Computed values

We ran r²SCAN, from the Fermi surface on WRe3C2 in P-6m2 and found that its average plasma frequency is 3.99 eV.

We ran r²SCAN+rVV10 on La3AgO in Pnma and found that its (ρλ)_max (worst transport axis) is 37.0 ×10⁻¹⁶ Ω m².

We ran HSE06 + spin-orbit coupling on electrons in LiCaMgSiN3 in C2/m and found that its largest ratio of power factor to scattering time at 300 K is 9.0 ×10¹⁰ W/(m K² s), its largest ratio of power factor to scattering time at 600 K is 26 ×10¹⁰ W/(m K² s) and its largest ratio of power factor to scattering time at 900 K is 45 ×10¹⁰ W/(m K² s).

We ran perturbation theory (r²SCAN) on MgTeO4 in P2/c (temperature: 900, bands: hse06, carriers: holes, doping: 19) and found that its AMSET input high-frequency relative permittivity is 3.6.